r²SCAN run on BeHgSe2 in Pna2_1, self-trapped electron polaron (remark: no self-trapped carrier was found) finished: polaron binding energy = 0.00 eV
r²SCAN run on Pd3B on ZnO(10-10) finished: interfacial energy = 1.18 J/m^2
r²SCAN+rVV10 run on UBi3Na3Se8 in R-3m finished: principal component of the electric field gradient at the sodium site = -0.104 ×10²¹ V/m², sodium electric field gradient (EFG) asymmetry parameter = 0.90, unsigned quadrupole coupling constant (QCC) of Na = 0.262 MHz, position of the highest-frequency peak in the sodium NQR spectrum = 0.148 MHz, principal component of the electric field gradient at the bismuth site = -6.11 ×10²¹ V/m², bismuth electric field gradient (EFG) asymmetry parameter = 0.94
r²SCAN run on Ca3NaSb2H in Immm finished: r2SCAN band gap without spin-orbit coupling = 1.29 eV
r²SCAN run on Ru3V2Ca in P4/mmm finished: imaginary part of the dielectric constant due to interband transitions at 3 eV = 25, imaginary part of the dielectric constant due to interband transitions at 5 eV = 8.9
r²SCAN+rVV10 run on Nb4InTe4Se4 in R3m finished: B/G = 3.31, longitudinal speed of sound = 3.54 km/s, S-wave velocity V_S = 1.64 km/s, Debye velocity = 1.85 km/s, Debye temperature T_D = 185 K, minimum lattice thermal conductivity = 0.43 W/m·K
r²SCAN+rVV10 run on PuScBr5 in P2_1/m finished: Sc magnetic moment = 0.27 μ_B, Pu magnetic moment = 5.21 μ_B
r²SCAN with HSE06 band edges run on Zn2MgO3 in Imm2, V_O defect, site 4d at 0 0.17 0.75 (remark: further charges may be stable) finished: emission FWHM at room temperature for hole capture in charge state 0 = 0.56 eV
r²SCAN run on Cu2CdSiS4 in Pmn21 finished: specific heat at constant volume at 298 K = 0.445 J/(g K)
r²SCAN with HSE06's shift run on amorphous aluminum calcium germanium silicon oxide (Ca/(Al+Ca+Ge+Si) = 0.21, Ge/(Al+Ca+Ge+Si) = 0.16, Si/(Al+Ca+Ge+Si) = 0.14) (remark: a learned potential made the glass) finished: calculated Tauc gap = 5.312 eV, real part of the refractive index at 633 nm = 1.657
r²SCAN with spin–orbit coupling run on KPF6 in R-3, electrons finished: maximum power factor divided by relaxation time at room temperature = 3.3 ×10¹⁰ W/(m K² s), maximum power factor divided by relaxation time at 600 K = 9.1 ×10¹⁰ W/(m K² s), maximum power factor divided by relaxation time at 900 K = 16 ×10¹⁰ W/(m K² s)
r²SCAN+rVV10 shifted to the HSE06 gap run on Cd4MgTe5 in R3m finished: calculated optical absorption onset relative to E_g = 0.05 eV, energy at which direct absorption first reaches 10 per micrometre = 2.95 eV, direct-transition absorption coefficient α(589 nm) = 3.6 per μm, ideal solar cell efficiency for a 0.5 μm thick absorber with direct absorption only = 25.3 %
r²SCAN run on BaSr3Ni in Pm-3m finished: electron count per formula unit in the interstitial region = 0.12
r²SCAN run on SrBiGaO5 in C2/c finished: unsigned quadrupole coupling constant (QCC) of Bi = 74.0 MHz, position of the highest-frequency peak in the bismuth NQR spectrum = 11.5 MHz, principal component of the electric field gradient at the gallium site = 3.18 ×10²¹ V/m², gallium electric field gradient (EFG) asymmetry parameter = 0.37, unsigned quadrupole coupling constant (QCC) of Ga = 13.2 MHz, position of the highest-frequency peak in the gallium NQR spectrum = 6.73 MHz
GGA-PBEsol run on FeIr2Rh in I4/mmm finished: C12 = 234.2 GPa, C13 = 207.6 GPa, C33 = 445.9 GPa, C44 = 219.8 GPa, highest spin magnetic moment among all atomic sites = 2.594 μ_B, isotropic Poisson ratio (VRH) = 0.259
r²SCAN+rVV10 run on Zr6MnCsI14 in Cmce finished: E_above_hull = 0.0 meV atom⁻¹, atomization energy per atom = 3.89 eV/atom, density = 5.44 g/cc, E_form (SOC) = -1.123 eV/atom
r²SCAN+rVV10 with HSE06 band edges run on NaRbS in P4/nmm, Na_i defect, in the growth that favours it most finished: defect formation energy with E_F halfway between the VBM and CBM = 0.21 eV
r²SCAN run on SrAsF5 in Pbcm finished: incompressibility = 41 GPa
GGA-PBEsol run on BeNaKGeCl6 in R3, -2% biaxial strain in the (0001) plane finished: atomic volume = 26.9 A^3/atom
HSE run on anatase TiO2 in I41/amd, F on O's site next to Nb on Ti's site finished: net spin moment at charge +2 = 0 μ_B
r²SCAN run on CuHf2C in Cmcm finished: density of states at the Fermi energy including spin-orbit interaction = 0.47 per eV per atom, cohesion energy calculated with SO coupling = 6.50 eV/atom
r²SCAN run on Nb2Ti in I4/mmm finished: average partial charge on titanium by Bader partitioning = 0.81 e, average partial charge on niobium by Bader partitioning = -0.40 e
r²SCAN run on Cs3NpO4(OH)2·3H2O in C2/c finished: elastic stiffness C44 = 9.3 GPa, elastic stiffness C55 = 11.1 GPa, elastic stiffness C66 = 11.8 GPa, elastic stiffness C15 = 4.5 GPa, elastic stiffness C25 = -0.3 GPa, elastic stiffness C35 = 7.3 GPa
r²SCAN+rVV10 shifted to the HSE06 gap run on NbVS4 in Pm finished: long-wavelength index of refraction = 3.71, high-frequency dielectric constant = 13.8, index of refraction n for 589 nm light = 3.21, double refraction at long wavelengths = 0.678, 589 nm birefringence = 0.743, energy at which direct absorption first reaches 1 per micrometre = 1.04 eV